{"formula": "tetragonal Ta₃Ni₂", "sg": "I4/mmm", "xc": "EAM (force field)", "elastic stiffness coefficient c44 [GPa]": 58.86, "ν (Hill average)": 0.392}
{"formula": "Cs2SbOF5", "sg": "I4mm", "xc": "SevenNet-0 (machine-learned potential)", "elastic stiffness coefficient c44 [GPa]": 5.37, "ν (Hill average)": 0.302, "speed of sound (longitudinal, polycrystalline) [km/s]": 2.174, "polycrystalline transverse sound velocity [km/s]": 1.158, "θD from the mean sound velocity [K]": 134.9}
{"formula": "tetragonal La₂Ni₂Sn", "sg": "P4/mbm", "xc": "PET-OMat-S (machine-learned potential)", "elastic stiffness coefficient c44 [GPa]": 27.55, "ν (Hill average)": 0.360, "speed of sound (longitudinal, polycrystalline) [km/s]": 3.538, "polycrystalline transverse sound velocity [km/s]": 1.657, "θD from the mean sound velocity [K]": 196.6}
{"formula": "rhombohedral Er₂In₂S", "sg": "R3̄m", "xc": "SevenNet-l3i5 (machine-learned potential)", "elastic stiffness coefficient c44 [GPa]": 2.30, "ν (Hill average)": 0.424}
{"formula": "tetragonal ordered NiGa₀.₂₅Al₀.₇₅", "sg": "P4/mmm", "xc": "PET-OMat-S (machine-learned potential)", "elastic stiffness coefficient c44 [GPa]": 108.8, "ν (Hill average)": 0.316, "speed of sound (longitudinal, polycrystalline) [km/s]": 6.063, "polycrystalline transverse sound velocity [km/s]": 3.144, "θD from the mean sound velocity [K]": 456.5}
{"formula": "rhombohedral BaRa₂In₃Si₃H₃", "sg": "R3", "xc": "PET-MAD-S 1.6 (machine-learned potential)", "elastic stiffness coefficient c44 [GPa]": 27.53, "ν (Hill average)": 0.242, "speed of sound (longitudinal, polycrystalline) [km/s]": 3.706, "polycrystalline transverse sound velocity [km/s]": 2.162, "θD from the mean sound velocity [K]": 244.5}
{"formula": "rhombohedral MgB", "sg": "R3̄m", "xc": "PET-OMAD-S (machine-learned potential)", "elastic stiffness coefficient c44 [GPa]": 41.89, "ν (Hill average)": 0.184}
{"formula": "BaCaMg", "sg": "I4mm", "xc": "PET-OMAD-S (machine-learned potential)", "elastic stiffness coefficient c44 [GPa]": 13.86, "ν (Hill average)": 0.246, "speed of sound (longitudinal, polycrystalline) [km/s]": 3.201, "polycrystalline transverse sound velocity [km/s]": 1.858, "θD from the mean sound velocity [K]": 180.3}
{"formula": "tetragonal Ir₈Pt", "sg": "I4/mmm", "xc": "MACE-MPA-0 (machine-learned potential)", "elastic stiffness coefficient c44 [GPa]": 222.6, "ν (Hill average)": 0.291, "speed of sound (longitudinal, polycrystalline) [km/s]": 5.525, "polycrystalline transverse sound velocity [km/s]": 2.998, "θD from the mean sound velocity [K]": 408.9}
{"formula": "hexagonal Ag₂SbTe", "sg": "P6̄m2", "xc": "MACE-MPA-0 (machine-learned potential)", "elastic stiffness coefficient c44 [GPa]": 16.35, "ν (Hill average)": 0.397, "speed of sound (longitudinal, polycrystalline) [km/s]": 3.107, "polycrystalline transverse sound velocity [km/s]": 1.284, "θD from the mean sound velocity [K]": 147.7}
{"formula": "rhombohedral LuSc₂AlN₄", "sg": "R3m", "xc": "PET-OMAD-S (machine-learned potential)", "elastic stiffness coefficient c44 [GPa]": 126.3, "ν (Hill average)": 0.207, "speed of sound (longitudinal, polycrystalline) [km/s]": 7.542, "polycrystalline transverse sound velocity [km/s]": 4.583, "θD from the mean sound velocity [K]": 681.6}
{"formula": "trigonal SrPbSO₆", "sg": "P312", "xc": "SevenNet-l3i5+D3(BJ) (machine-learned potential)", "elastic stiffness coefficient c44 [GPa]": 39.73, "ν (Hill average)": 0.314, "speed of sound (longitudinal, polycrystalline) [km/s]": 5.060, "polycrystalline transverse sound velocity [km/s]": 2.637, "θD from the mean sound velocity [K]": 368.6}
{"formula": "tetragonal LaTeSe₂O", "sg": "P4/nmm", "xc": "MACE-MPA-0 (machine-learned potential)", "elastic stiffness coefficient c44 [GPa]": 16.71, "ν (Hill average)": 0.324, "speed of sound (longitudinal, polycrystalline) [km/s]": 3.972, "polycrystalline transverse sound velocity [km/s]": 2.027, "θD from the mean sound velocity [K]": 234.2}
{"formula": "rhombohedral Sc₂S₃", "sg": "R3̄c", "xc": "PET-OMAD-S (machine-learned potential)", "elastic stiffness coefficient c44 [GPa]": 46.86, "ν (Hill average)": 0.308, "speed of sound (longitudinal, polycrystalline) [km/s]": 6.609, "polycrystalline transverse sound velocity [km/s]": 3.482, "θD from the mean sound velocity [K]": 423.1}
{"formula": "cubic K₆OTe₂", "sg": "Fm3̄m", "xc": "DFT-PBEsol", "elastic stiffness coefficient c44 [GPa]": 8.27, "ν (Hill average)": 0.238, "speed of sound (longitudinal, polycrystalline) [km/s]": 3.027, "polycrystalline transverse sound velocity [km/s]": 1.775, "θD from the mean sound velocity [K]": 182.8}
{"formula": "tetragonal Sr₂HgO₃", "sg": "I4/mmm", "xc": "SevenNet-l3i5+D3(BJ) (machine-learned potential)", "elastic stiffness coefficient c44 [GPa]": 41.66, "ν (Hill average)": 0.276, "speed of sound (longitudinal, polycrystalline) [km/s]": 4.596, "polycrystalline transverse sound velocity [km/s]": 2.556, "θD from the mean sound velocity [K]": 333.8}
{"formula": "Zr2Ir3In2", "sg": "R-3m", "xc": "PET-OMat-S (machine-learned potential)", "elastic stiffness coefficient c44 [GPa]": 36.28, "ν (Hill average)": 0.349, "speed of sound (longitudinal, polycrystalline) [km/s]": 4.098, "polycrystalline transverse sound velocity [km/s]": 1.974, "θD from the mean sound velocity [K]": 245.7}
{"formula": "CaAlPO", "sg": "P63mc", "xc": "PET-MAD-S 1.6+D3(BJ) (machine-learned potential)", "elastic stiffness coefficient c44 [GPa]": 51.99, "ν (Hill average)": 0.253, "speed of sound (longitudinal, polycrystalline) [km/s]": 7.442, "polycrystalline transverse sound velocity [km/s]": 4.279, "θD from the mean sound velocity [K]": 547.9}
{"formula": "Ag2CuNTe4", "sg": "I-4", "xc": "PET-MAD-S 1.6 (machine-learned potential)", "remark": "doubtful: it relaxed to a cell whose proportions differ from the given one's by over 8%", "elastic stiffness coefficient c44 [GPa]": 19.28, "ν (Hill average)": 0.370, "speed of sound (longitudinal, polycrystalline) [km/s]": 3.376, "polycrystalline transverse sound velocity [km/s]": 1.533, "θD from the mean sound velocity [K]": 175.0}
{"formula": "trigonal TiNb₂CN₂", "sg": "P3̄m1", "xc": "PET-OMAD-S (machine-learned potential)", "elastic stiffness coefficient c44 [GPa]": 174.7, "ν (Hill average)": 0.293, "speed of sound (longitudinal, polycrystalline) [km/s]": 7.870, "polycrystalline transverse sound velocity [km/s]": 4.259, "θD from the mean sound velocity [K]": 649.6}
{"formula": "tetragonal MnFe₈Pt₃Pd₄", "sg": "P4mm", "case": "constrained to the MnFe₈Co₃Pd₄ lattice", "xc": "DFT (r2SCAN)", "remark": "doubtful", "elastic stiffness coefficient c44 [GPa]": 142.2, "ν (Hill average)": 0.349, "speed of sound (longitudinal, polycrystalline) [km/s]": 5.449, "polycrystalline transverse sound velocity [km/s]": 2.621, "θD from the mean sound velocity [K]": 375.0}
{"formula": "hexagonal Mg₄Nb₂O₉", "sg": "P6₃/m", "xc": "SevenNet-l3i5+D3(BJ) (machine-learned potential)", "elastic stiffness coefficient c44 [GPa]": 50.15, "ν (Hill average)": 0.289, "speed of sound (longitudinal, polycrystalline) [km/s]": 7.045, "polycrystalline transverse sound velocity [km/s]": 3.837, "θD from the mean sound velocity [K]": 570.1}
{"formula": "Sc5NiAg4", "sg": "P4/mmm", "xc": "PET-OMat-S (machine-learned potential)", "elastic stiffness coefficient c44 [GPa]": 42.64, "ν (Hill average)": 0.343, "speed of sound (longitudinal, polycrystalline) [km/s]": 4.479, "polycrystalline transverse sound velocity [km/s]": 2.192, "θD from the mean sound velocity [K]": 272.9}
{"formula": "tetragonal PtPd₆Cd", "sg": "P4/mmm", "xc": "PET-OMat-S (machine-learned potential)", "elastic stiffness coefficient c44 [GPa]": 62.13, "ν (Hill average)": 0.375, "speed of sound (longitudinal, polycrystalline) [km/s]": 4.140, "polycrystalline transverse sound velocity [km/s]": 1.850, "θD from the mean sound velocity [K]": 247.4}